DFT results

Compound; Symmetry; Method; Result
SrMgSi; F-43m, #216; PET-OMat-S (machine-learned potential); "cell volume V 345.5 Å³; number of atoms in the cell 12"
SrTiN2; P4/nmm, #129; r2SCAN; "volume of the unit cell 115.9 Å³; number of atoms in the cell 8; volume per atom 14.49 Å³"
TiTa2V3C3; P3m1, #156; HSE06; "volume of the conventional unit cell (Z = 1) 108.1 Å³; volume per atom 12.01 Å³"
TiNbSi4; P-1; PBEsol; unit cell volume (Z = 2) 171.8 Å³
Sr2PtAuAl12; I4/mmm; r2SCAN; conventional cell volume (Z = 2) 646.1 Å³
cubic PbVO3; Pm-3m, #221; PET-OMat-S (machine-learned potential); conventional cell volume (Z = 1) 61.22 Å³
Gd6ZnSi2S14; P3, #143; r2SCAN; "volume of the unit cell 486.9 Å³; number of atoms in the cell 23; volume per atom 21.17 Å³"
Cd2SnSe2Te; C2/m, #12; HSE12s; "cell volume V 312.7 Å³; number of formula units Z 2"